Simulation summary

| compound | symmetry | theory | result |
|---|---|---|---|
| alpha-Hf | - | DFT-r2SCAN | unit cell volume 44.69 Å³; number of atoms in the cell 2 |
| SrLa5In6 | Immm | DFT-r2SCAN | unit cell volume 752.4 Å³; number of formula units Z 2 |
| Ce₃Co₂Ge₇ | Cmmm, no. 65 | DFT-r2SCAN | unit cell volume (24 atoms) 451.7 Å³; volume per atom 18.82 Å³ |
| fcc Kr | - | HSE06+D3 | unit cell volume 222.4 Å³; number of atoms in the cell 4 |
| TaW₂MoTcO₁₅ | P2₁, no. 4 | DFT-r2SCAN | unit cell volume 574.4 Å³; number of formula units Z 2 |
| Zn₂SSe | R3m, no. 160 | DFT-PBE | unit cell volume (hexagonal axes) 264.0 Å³; number of formula units Z 3 |
| Hf₂CN | Pmmm, no. 47 | DFT-PBE | unit cell volume 48.58 Å³; number of formula units Z 1 |
| Ba2TiSnO6 | Fm-3m | PBE+U | unit cell volume 561.2 Å³; number of formula units Z 4; volume per atom 14.03 Å³ |
| CaMnNH | R3̄m, no. 166 | r2SCAN+rVV10 | unit cell volume (hexagonal axes) 299.3 Å³; number of formula units Z 6 |
| Bi₄Se₃O₄ | Amm2, no. 38 | SevenNet-l3i5 (machine-learned potential) | unit cell volume 443.2 Å³; number of atoms in the cell 22 |
| Sr₅S₄Se | C2/m, no. 12 | DFT-PBEsol | unit cell volume 544.2 Å³; number of formula units Z 2; volume per atom 27.21 Å³ |
| Co₂FeCl₇ | P1, no. 1 | r2SCAN+U | unit cell volume 464.2 Å³; number of atoms in the cell 20 |